Simulation summary

According to r²SCAN, YZn2Al3 (C2/m) has a R(450 nm) of 67 %, a R(550 nm) of 65 %, a R(633 nm) of 65 % and a R(650 nm) of 65 %.
According to r²SCAN+rVV10, La8GeP3Te4 (#166) has a R(450 nm) of 31 %, a R(550 nm) of 28 %, a R(633 nm) of 22 % and a R(650 nm) of 22 %.
According to r²SCAN, CaMg9Ga3 (#12) has a R(450 nm) of 78 %, a R(550 nm) of 78 %, a R(633 nm) of 78 % and a R(650 nm) of 79 %.
According to r²SCAN, Mg3In2Sn4 (#12) has a R(450 nm) of 83 %, a R(550 nm) of 82 %, a R(633 nm) of 82 % and a R(650 nm) of 82 %.
At the r²SCAN level, Sc6Ni7Zn16 (#225) shows a R(450 nm) of 54 %, a R(550 nm) of 56 %, a R(633 nm) of 55 % and a R(650 nm) of 56 %.
At the r²SCAN level, BaSrPd2Al4 (#38) shows a R(450 nm) of 40 %, a R(550 nm) of 42 %, a R(633 nm) of 53 % and a R(650 nm) of 55 %.
According to r²SCAN, CeRuSi (#129) has a R(450 nm) of 46 %, a R(550 nm) of 46 %, a R(633 nm) of 47 % and a R(650 nm) of 47 %.
At the r²SCAN level, Hf2InN (R3m) shows a R(450 nm) of 50 %, a R(550 nm) of 49 %, a R(633 nm) of 49 % and a R(650 nm) of 50 %.
At the r²SCAN level, Ni4Sb3As (#187) shows a R(450 nm) of 35 %, a R(550 nm) of 57 %, a R(633 nm) of 63 % and a R(650 nm) of 64 %.
At the r²SCAN level, Ca2Pt5Ge3 (#72) shows a R(450 nm) of 47 %, a R(550 nm) of 50 %, a R(633 nm) of 56 % and a R(650 nm) of 56 %.
At the r²SCAN level, Sr2MgPt3Sn4 (#115) shows a R(450 nm) of 33 %, a R(550 nm) of 52 %, a R(633 nm) of 58 % and a R(650 nm) of 59 %.
According to r²SCAN+rVV10, NiCoSe4 (#10) has a R(450 nm) of 52 %, a R(550 nm) of 56 %, a R(633 nm) of 55 % and a R(650 nm) of 55 %.